Simulation summary

With HSE06+D3(BJ), we obtain for Bi₇SbSe₁₂ (Pm) an energy of mixing ΔE_mix (reference states: Sb₂Se₃ and Bi₂Se₃, both in space group Pnma) of 0.450 meV per atom.